formula  symmetry  system  functional  isomer shift (IS) at the Eu site relative to EuF3 [mm/s]  europium nuclear quadrupole coupling e²Qq [mm/s]  main component Vzz of the EFG tensor at Eu [×10²¹ V/m²]  Eu quadrupolar asymmetry parameter ηQ
KEuFe4P4  P4/mmm  151Eu Mössbauer spectrum  r2SCAN  -9.2  -4.05  -3.22  0.12